DFT results

Task: estimate the DFT-r2SCAN result for Ba₂Sr₂Cu₃FeO₈ [P-4m2, #115].
Answer: unit cell volume 469.8 Å³ and number of atoms in the cell 32

Q: What does r2SCAN+rVV10 give for C₄O₂SCl₄ [C2/c, #15]?
A: The unit cell volume is 1633 Å³, the number of formula units Z is 8 and the volume per atom is 18.56 Å³.

Q: What does r2SCAN+rVV10 give for KPt2ZnGa2 [P4/nmm]?
A: The unit cell volume (12 atoms) is 244.9 Å³.

Task: estimate the rVV10 result for BiSb₃S₄Br₄ [P1, #1].
Answer: unit cell volume (Z = 1) 335.9 Å³

Task: estimate the r2SCAN+rVV10 result for the strontium palladium oxide Sr₂PdO₃ [Pmm2, #25].
Answer: unit cell volume 180.4 Å³ and number of formula units Z 2

Task: estimate the HISS result for the Na-Ni compound Na₂Ni₃ [C2/m, #12] (remark: doubtful).
Answer: unit cell volume 199.5 Å³ and number of formula units Z 2

Task: estimate the PET-OMAD-S (machine-learned potential) result for MgCd3Te4 [Cm].
Answer: unit cell volume (16 atoms) 544.6 Å³ and volume per atom 34.04 Å³

Q: What does DFT-r2SCAN give for Zr12CuIn3 [P4/mmm]?
A: The unit cell volume (16 atoms) is 347.0 Å³ and the volume per atom is 21.69 Å³.

Task: estimate the r2SCAN+rVV10 result for PbBi [Cmcm].
Answer: unit cell volume (Z = 4) 262.7 Å³ and volume per atom 32.84 Å³

Q: What does DFT-PBEsol give for the rubidium sodium manganese hydride Rb₂NaMnH₆ [P-3m1, #164]?
A: The unit cell volume is 171.9 Å³ and the number of atoms in the cell is 10.

Q: What does DFT-r2SCAN give for Ge₂Sn₄SiC [Amm2, #38]?
A: The unit cell volume is 401.6 Å³, the number of atoms in the cell is 16 and the volume per atom is 25.10 Å³.

Task: estimate the DFT-r2SCAN result for the protactinium neptunium oxide PaNp₂O₆ [Immm, #71].
Answer: unit cell volume 243.4 Å³, number of atoms in the cell 18 and volume per atom 13.52 Å³

Q: What does DFT-PBEsol give for ScSe2 [P-1]?
A: The unit cell volume (6 atoms) is 138.9 Å³.

Task: estimate the MACE-MPA-0 (machine-learned potential) result for the lithium tantalum niobium oxide Li₂TaNbO₆ [R3, #146].
Answer: unit cell volume (hexagonal axes) 329.3 Å³ and number of formula units Z 3

Q: What does DFT-r2SCAN give for Al₃As₂Sb [P3m1, #156]?
A: The unit cell volume is 300.0 Å³, the number of atoms in the cell is 12 and the volume per atom is 25.00 Å³.

Task: estimate the SevenNet-l3i5 (machine-learned potential) result for ferroelectric cesium dihydrogen arsenate.
Answer: unit cell volume (Z = 8) 1073 Å³

Task: estimate the CHGNet 0.3.0 (machine-learned potential) result for delafossite silver nickelate [R-3m, #166].
Answer: unit cell volume (hexagonal axes, Z = 3) 144.6 Å³ and volume per atom 12.05 Å³

Task: estimate the DFT-PBE result for Ti₂SeS [Imm2, #44].
Answer: unit cell volume 128.5 Å³ and number of formula units Z 2

Task: estimate the r2SCAN+rVV10 result for PbSc₂GeO₆ [R3, #146].
Answer: unit cell volume (hexagonal axes, 30 atoms) 365.7 Å³

Q: What does DFT-r2SCAN give for ZrSnPt6 [Fm-3m]?
A: The unit cell volume is 522.8 Å³ and the number of formula units Z is 4.

Task: estimate the PBE+U result for the barium manganese oxide Ba₂Mn₆O₁₃ [C2/m, #12].
Answer: unit cell volume (Z = 2) 533.4 Å³

Task: estimate the MACE-MPA-0 (machine-learned potential) result for the strontium lanthanum vanadium oxide SrLaVO₄ [Cmcm, #63].
Answer: unit cell volume 390.4 Å³, number of atoms in the cell 28 and volume per atom 13.94 Å³

Task: estimate the DFT-HSE06 result for the lithium strontium tin nitride Li₄Sr₃Sn₂N₆ [C2/m, #12].
Answer: unit cell volume 432.4 Å³ and number of formula units Z 2

Q: What does DFT-r2SCAN give for the Pr-Mg-Bi compound PrMg₅Bi₄ [P-3m1, #164]?
A: The unit cell volume (Z = 1) is 292.2 Å³ and the volume per atom is 29.22 Å³.